Q: What does r2SCAN give for tetragonal Ba₃In₂ (P4₃2₁2)?
A: The electrons per atom (filled shells, Ba 5p) is 6.0, the band centre from the Fermi level (filled shells, Ba 5p) is -14.31 eV, the electrons per atom (filled shells, In 5s) is 1.5, the band centre from the Fermi level (filled shells, In 5s) is -4.94 eV, the electrons per atom (filled shells, In 5p) is 3.1 and the band centre from the Fermi level (filled shells, In 5p) is -0.95 eV.

Q: What does r²SCAN+rVV10 with HSE06 band edges give for the point defect Sn_Se in alpha-stannous selenide (Pnma) (in the growth environment that most promotes this defect)?
A: The formation energy with Fermi level in mid gap is 1.57 eV.

Task: estimate the r2SCAN result for SrCu2SiP (I4mm).
Answer: colour CIELAB (L*) 69, colour CIELAB (a*) -1, colour CIELAB (b*) 0.00 and colour CIELAB (C*) 1

Task: estimate the optB88-vdW result for tetradymite-type Sb₂SeTe₂.
Answer: lowest optical phonon at the zone centre (negative if imaginary) 44.16 cm⁻¹

Task: estimate the r2SCAN result for tetragonal BaAu₂InSn (P4/nmm).
Answer: density 9.59 g/cm³

Task: estimate the HSE06 result for In on Si's site in hexagonal WSi2 (P6222).
Answer: transition level above valence band (0/-1) 0.00 eV and transition level below conduction band (0/-1) 0.44 eV

Q: What does r2SCAN give for monoclinic Sc₃Se₄ (C2/m)?
A: The superconducting temperature at other mu star (0.10) is 0.00 K and the superconducting temperature at other mu star (0.16) is 0.00 K.

Task: estimate the r²SCAN+U result for Ba4MnTaO8 (Cmmm) (remark: elastically unstable).
Answer: elastic constant (C44) 41.5 GPa, elastic constant (C55) -5.2 GPa and elastic constant (C66) 40.9 GPa

Task: estimate the PBEsol result for a (112̄0)-oriented surface of trigonal germanium ditelluride (P3̄m1).
Answer: work function 4.55 eV

Q: What does r2SCAN give for tetragonal Pt₆AgZn (P4/mmm)?
A: The states at the Fermi level per eV per atom of its element (Pt 5d) is 0.89, the states at the Fermi level per eV per atom of its element (Ag 4d) is 0.11 and the states at the Fermi level per eV per atom of its element (Zn 3d) is 0.007.

Q: What does r²SCAN+rVV10 give for C9H8BrNO2 (P-1)?
A: The energy above hull is 425 meV/atom, the cohesive energy is 4.82 eV/atom and the density is 1.91 g/cm³.

Task: estimate the r2SCAN result for monoclinic ZrNbNiP (P2₁/m).
Answer: plasma frequency 3.59 eV, rms Fermi velocity 3.10 ×10⁵ m/s, resistivity times mean free path 12.8 ×10⁻¹⁶ Ω m², lowest plasma frequency 2.31 eV, highest plasma frequency 4.94 eV and resistivity times mean free path along best axis 6.95 ×10⁻¹⁶ Ω m²

Q: What does r²SCAN+rVV10 give for the Gd₂O₃ (110) (Ia3̄)/CuAlS₂ (110) (I4̄2d) interface?
A: The work of separation is 1.83 J/m², the shortest distance across is 1.76 Å and the interface dipole is -3.41 eV.

Task: estimate the r2SCAN result for tetragonal CeFe₄Al₈ (I4/mmm).
Answer: plasma frequency 2.31 eV, rms Fermi velocity 2.40 ×10⁵ m/s, resistivity times mean free path 23.9 ×10⁻¹⁶ Ω m², lowest plasma frequency 2.26 eV, highest plasma frequency 2.40 eV and resistivity times mean free path along best axis 22.4 ×10⁻¹⁶ Ω m²

Q: What does r²SCAN+rVV10 give for Al(001) on CaCO3(10−14) (calcite structure) (remark: this method failed its lab check)?
A: The work of separation is 0.48 J/m², the work of adhesion (at most twice the metal's surface energy) is 0.48 J/m² and the contact angle is 127 degrees.

Task: estimate the r²SCAN + spin-orbit coupling result for monoclinic ordered GeTe₀.₅S₀.₅ (P2₁/m) (remark: The undoped crystal's own electrons and holes change the coefficient by 10 μV/K or more up to 10¹⁸ per cm³ at 600 K and up to 10¹⁹ at 900 K, and the second set's often at heavier doping and lower temperature too. Those values hang on the gap, and on giving electrons and holes the same relaxation time. r2SCAN usually makes a gap too narrow. HSE06 gives these bands a gap of 0.83 eV).
Answer: undoped Seebeck coefficient with scattering by density of states (300 K) 602 μV/K, undoped Seebeck coefficient with scattering by density of states (600 K) 207 μV/K and undoped Seebeck coefficient with scattering by density of states (900 K) 106 μV/K

Q: What does r2SCAN give for monoclinic SrTiGe₂O₇ (C2)?
A: The hydrostatic bulk modulus is 113 GPa.

Q: What does r2SCAN give for monoclinic Gd₅O₄(TeO₃)₂I₃ (C2/m)?
A: The energy above hull is 0.0 meV/atom, the cohesive energy is 5.50 eV/atom, the density is 6.82 g/cm³ and the formation energy with spin-orbit coupling is -2.652 eV/atom.

Q: What does PBEsol give for the neutral point defect Zn_Cu (site 1 of 2) in orthorhombic Ca₂Cu₃Zn (Fmmm) (36 atoms/cell)?
A: The density of states within about 0.4 eV of the Fermi level is 0.480 states/eV per atom.

Q: What does r2SCAN give for YCuP2 (P4/nmm)?
A: The density is 5.28 g/cm³.

Task: estimate the r²SCAN+rVV10 result for C10H9BrO3 (P21).
Answer: energy above hull 280 meV/atom, cohesive energy 4.92 eV/atom and density 1.78 g/cm³

Q: What does r²SCAN+rVV10 give for hexagonal SrAs (P6̄2m)?
A: The bulk modulus is 45 GPa.

Task: estimate the r²SCAN+U result for orthorhombic Sr₃LaMnCrO₈ (Amm2) (at 300 kelvin).
Answer: frequency below which heat is carried in 100 nm grains (50%) 85 cm-1 and frequency below which heat is carried in 100 nm grains (90%) 343 cm-1

Task: estimate the r2SCAN result for orthorhombic Al₂Sn₂S₅ (Pna2₁).
Answer: strongest Raman line 56 cm-1, strongest Raman line percent of area 10, strongest Raman line efficiency 1700 ×10⁻⁹ per cm per sr, total Raman efficiency 17000 ×10⁻⁹ per cm per sr and mean electronic permittivity 6.81